Computed values

| Compound | Symmetry | Functional | Result |
|---|---|---|---|
| K3GdF6 | P21/c | r2SCAN meta-GGA | volume of the conventional unit cell (Z = 2) 377.4 Å³ |
| Cd4Se3Te | Cm | vdW-DF-cx | volume of the conventional unit cell 475.2 Å³; number of formula units Z 2 |